Computed values

Within r²SCAN+rVV10, As15Si10Te75 glass (remark: a learned potential made the glass) is found to have a harmonic phonon specific heat at 100 K of 0.175 J/g·K, a harmonic phonon specific heat at 150 K of 0.197 J/g·K, a harmonic phonon specific heat at 200 K of 0.208 J/g·K, a harmonic phonon specific heat at 250 K of 0.214 J/g·K, a harmonic phonon specific heat at 300 K of 0.218 J/g·K and a harmonic phonon specific heat at 400 K of 0.222 J/g·K. Within r²SCAN, glassy B25Fe67Hf8 (remark: a learned potential made the glass) is found to have a harmonic phonon specific heat at 100 K of 0.198 J/g·K, a harmonic phonon specific heat at 150 K of 0.279 J/g·K, a harmonic phonon specific heat at 200 K of 0.330 J/g·K, a harmonic phonon specific heat at 250 K of 0.363 J/g·K, a harmonic phonon specific heat at 300 K of 0.385 J/g·K and a harmonic phonon specific heat at 400 K of 0.411 J/g·K.